Computed values

crystal  space group  case  method  average Li insertion potential [V]  theoretical specific capacity for lithium insertion [mAh/g]
FeVO4  Cmcm  element: Li  r2SCAN+U  3.03  151